DFT results

Within r2SCAN+U, triclinic Co2O8P2Sr in P-1 (for T = 600 K) is found to have a κ_lat of 1.3 W/(m·K), an isotopically pure κph of 1.3 W/(m·K), a lattice contribution to the thermal conductivity with 100 nm grains of 1.2 W/(m·K), a lattice component of thermal diffusivity of 0.49 mm²/s, an isochoric heat capacity Cv of 2.67 MJ/(m³ K) and a heat-capacity-weighted anharmonic linewidth-to-frequency ratio in percent of 7.7.
Within r2SCAN meta-GGA, orthorhombic Co7Nb2 in Fmmm (for T = 600 K) (remark: metallic, and in good metals electrons carry most of the heat; the lattice part leaves out scattering by electrons, so may be too high) is found to have a κ_lat of 5.0 W/(m·K), an isotopically pure κph of 5.0 W/(m·K), a lattice contribution to the thermal conductivity with 100 nm grains of 4.2 W/(m·K), a lattice component of thermal diffusivity of 1.5 mm²/s, an isochoric heat capacity Cv of 3.32 MJ/(m³ K) and a heat-capacity-weighted anharmonic linewidth-to-frequency ratio in percent of 1.5.
Within r2SCAN meta-GGA, orthorhombic K2Li14O14Pb3 in Immm (for T = 300 K) is found to have a κ_lat of 2.1 W/(m·K), an isotopically pure κph of 2.1 W/(m·K), a lattice contribution to the thermal conductivity with 100 nm grains of 1.7 W/(m·K), a lattice component of thermal diffusivity of 0.74 mm²/s, an isochoric heat capacity Cv of 2.82 MJ/(m³ K) and a heat-capacity-weighted anharmonic linewidth-to-frequency ratio in percent of 5.2.
monoclinic CaHNaO4Si in P21 (for T = 300 K) was studied in r2SCAN meta-GGA, where its κ_lat equals 2.9 W/(m·K), its isotopically pure κph equals 2.9 W/(m·K), its lattice contribution to the thermal conductivity with 100 nm grains equals 2.4 W/(m·K), its lattice component of thermal diffusivity equals 1.2 mm²/s and its isochoric heat capacity Cv equals 2.33 MJ/(m³ K).
Within r2SCAN+rVV10, orthorhombic GaNOSn in Pca21 (for T = 300 K) is found to have an a-axis lattice thermal conductivity of 30 W/(m·K), a b-axis lattice thermal conductivity of 3.9 W/(m·K) and a c-axis lattice thermal conductivity of 38 W/(m·K).
tetragonal AsBiOSr4 in I4mm (for T = 600 K) was studied in r2SCAN+rVV10, where its κ_lat equals 0.97 W/(m·K), its isotopically pure κph equals 0.97 W/(m·K), its lattice contribution to the thermal conductivity with 100 nm grains equals 0.81 W/(m·K), its lattice component of thermal diffusivity equals 0.70 mm²/s, its isochoric heat capacity Cv equals 1.39 MJ/(m³ K) and its heat-capacity-weighted anharmonic linewidth-to-frequency ratio in percent equals 7.3.
rhombohedral Ba3LaS6Y in R-3c (for T = 600 K) was studied in r2SCAN+rVV10, where its κ_lat equals 0.95 W/(m·K), its isotopically pure κph equals 0.95 W/(m·K), its lattice contribution to the thermal conductivity with 100 nm grains equals 0.81 W/(m·K), its lattice component of thermal diffusivity equals 0.66 mm²/s, its isochoric heat capacity Cv equals 1.44 MJ/(m³ K) and its heat-capacity-weighted anharmonic linewidth-to-frequency ratio in percent equals 5.0.